Computed values

PSe5Y5 (space group #12)
functional: r2SCAN+rVV10
color coordinate L*: 44
colour parameter a*: -8
colour coordinate b*: -13
CIELAB chroma C*: 15

Fm-3m Cs2TeBr6(111) on F-43m GaAs(111)A, fit 2
functional: r2SCAN+rVV10
work of separation W_sep: 0.417 J/m2
shortest distance across the interface: 2.88 Å
dipole potential step across the interface: -0.576 eV

BaF7Ta (space group #205), Ti-for-Ta substitution (Ti_{Ta})
functional: r2SCAN with HSE06 band edges
remark: further charges may be stable
acceptor ionization energy (0/-): 2.35 eV
acceptor level (0/-) below E_c: 5.71 eV
double acceptor level (-/2-) above E_v: 7.37 eV
double acceptor level (-/2-) below E_c: 0.69 eV

Ba3O9Sb2Sr (space group #2), mobile electrons
functional: HSE06 + spin-orbit coupling
Seebeck coefficient (1e+18 cm⁻³ doping, 900 K): -523 μV K⁻¹
Seebeck coefficient (1e+19 cm⁻³ doping, 900 K): -327 μV K⁻¹
Seebeck coefficient (1e+20 cm⁻³ doping, 900 K): -145 μV K⁻¹

Bi2Cs2SY2 (space group #139)
functional: r2SCAN+rVV10
optical dielectric constant (real part, 633 nm): 7.4
imaginary permittivity ε″ at 633 nm: 6.9

P2RaZn2 (space group #139)
functional: DFT (r2SCAN)
formation energy per atom: -0.77 eV per atom

GeNiZr (space group #62), +1% uniaxial strain along [010]
functional: MACE-MPA-0 (machine-learned potential)
strain energy: 0.571 meV atom⁻¹
uniaxial tensile stress (negative in compression): 1.125 GPa

Cd6STe5 (space group P3m1), neutral F interstitial, 36-atom cell, from the pure elements
functional: TM
remark: doubtful: it includes the strain energy of another functional's geometry
formation enthalpy: -2.22 eV

Au2SiSe3 (space group Cmc21)
functional: DFT-PBEsol
lowest optical phonon frequency at Γ (imaginary shown as negative): 29.48 cm⁻¹

I4/mmm TiGa3(112) on Pnma YAlO3(001)
functional: r2SCAN+rVV10
remark: this method failed a lab check: work of separation
work of separation W_sep: 1.37 J/m2

ZnInAsSe (space group R3m), +4.5% biaxial strain in the (0001) plane
functional: HSEsol
photon energy at which the absorption coefficient reaches 10 μm⁻¹: 1.948 eV
589 nm reflectivity: 29.11 %
real refractive index (589 nm): 3.250
imaginary refractive index (589 nm): 0.525
real refractive index (193 nm): 1.777
imaginary refractive index (193 nm): 1.942

aluminum phosphate (space group #14)
functional: DFT (r2SCAN)
incompressibility: 134 GPa
measured: AlPO4 (berlinite, P3121): bulk modulus = 29.3 GPa (298 K, adiabatic, constant electric field)

GaMgPd (space group #62)
functional: DFT (r2SCAN)
Pd 4d partial density of states at the Fermi level per eV per Pd atom: 0.15
Ga 4s partial density of states at the Fermi level per eV per Ga atom: 0.064
Ga 4p partial density of states at the Fermi level per eV per Ga atom: 0.44

Cl6NaPbTl (space group #163)
functional: r2SCAN+rVV10
energy above the convex hull: 32 meV atom⁻¹
cohesive energy (E_coh): 2.96 eV per atom
density: 4.29 g/cm³
formation energy E_f calculated with spin–orbit coupling (SOC): -1.306 eV per atom

Ba2Sr3Nb10O30 (space group P1)
functional: DFT (r2SCAN)
VB1–VB2 splitting: 0.07 eV

Ba2GeIr3O12 (space group #166)
functional: DFT (r2SCAN)
magnitude of the Ir spin magnetic moment with spin-orbit coupling: 0.59 Bohr magnetons

AsOYZn (space group #129), Y vacancy (V_{Y})
functional: r2SCAN with HSE06 band edges
acceptor ionization energy (0/-): 0.01 eV
acceptor level (0/-) below E_c: 1.79 eV
double acceptor level (-/2-) above E_v: 0.03 eV
double acceptor level (-/2-) below E_c: 1.76 eV
triple acceptor level (2-/3-) above E_v: 0.08 eV
triple acceptor level (2-/3-) below E_c: 1.72 eV

C10H14AgNO6S (space group #4)
functional: r2SCAN+rVV10
formation energy per atom: -0.45 eV per atom

Li8ThSe6 (space group R-3)
functional: DFT (r2SCAN)
ab-plane effective electron mass: 1.1 mₑ
electron effective mass along [001]: 2.0 mₑ

S4Ta (space group #15)
functional: r2SCAN+rVV10
volume: 22.3 Å³/atom

potassium calcium chloride (space group #221)
functional: r2SCAN+rVV10
shear modulus G: 14.4 GPa
Young's modulus E: 37.1 GPa
Poisson's ratio: 0.28
density: 2.05 g/cm³
inverse volume compressibility: 28.6 GPa
universal elastic anisotropy index: 2.0
measured: KCaCl3 (chlorocalcite (orthorhombic), Pnma): density = 2.16 g/cm³

Cr4CuGaSe8 (space group #216)
functional: DFT (r2SCAN)
remark: may be too low, without LO-TO splitting
max. phonon frequency: 299 cm⁻¹

stannite-type Cu2GeTe4Zn, at 300 K
functional: r2SCAN+rVV10
frequency at which the normalised accumulated lattice thermal conductivity reaches 50%: 35 cm⁻¹
frequency at which the normalised accumulated lattice thermal conductivity reaches 90%: 75 cm⁻¹

NbCoGe (space group F-43m)
functional: DFT (r2SCAN)
average electron effective mass: 1.20 mₑ